At the r2SCAN level, Cl migration by the interstitial mechanism in SiC (4H, charge +1) (remark: this method missed its lab check) shows a (0 0 1) in-plane migration barrier of 1.97 eV.